Simulation summary

Crystal; Symmetry; Theory; Result
NbZrHf2O8; No. 111; PBE; conventional cell volume (12 atoms) 134.3 Å³
GdLiCl4; No. 88; r2SCAN+rVV10; "conventional cell volume 541.9 Å³; number of formula units Z 4"
ZnSrBaTe3; No. 62; r2SCAN; "conventional cell volume 865.7 Å³; number of formula units Z 4"
fluorite-type MgF2; Fm-3m; PBEsol; "conventional cell volume 120.2 Å³; number of formula units Z 4"
Tl; P63/mmc; PET-OMat-S (machine-learned potential); "conventional cell volume 63.06 Å³; number of atoms in the cell 2"
AlGaNAs; No. 156; PET-OMat-S (machine-learned potential); "conventional cell volume 68.20 Å³; number of atoms in the cell 4; volume per atom 17.05 Å³"
NaLi2Nb3O6; Cm; MACE-MPA-0 (machine-learned potential); "conventional cell volume 254.0 Å³; number of atoms in the cell 24"
kullerudite (NiSe2); -; r2SCAN; "conventional cell volume 107.2 Å³; number of atoms in the cell 6"
Rh2Sc3Mg3; No. 189; r2SCAN; "conventional cell volume (8 atoms) 158.2 Å³; volume per atom 19.77 Å³"
TaHfSe2Te2; No. 10; rVV10; conventional cell volume (6 atoms) 161.5 Å³
SnZn2Sc2; No. 12; PET-OMat-S (machine-learned potential); conventional cell volume (10 atoms) 195.1 Å³
SnGe; No. 12; PET-MAD-S 1.6 (machine-learned potential); "conventional cell volume 463.3 Å³; number of formula units Z 8; volume per atom 28.95 Å³"
In3FeLu2; No. 194; PBE; conventional cell volume (Z = 4) 556.8 Å³
ZrTiO4; P21/m; MACE-MPA-0 (machine-learned potential); conventional cell volume (12 atoms) 145.8 Å³
Tm2ErRb3Te6; No. 12; r2SCAN+rVV10; conventional cell volume (Z = 2) 860.9 Å³
Ba2HCl3; No. 72; r2SCAN+rVV10; "conventional cell volume (24 atoms) 644.2 Å³; volume per atom 26.84 Å³"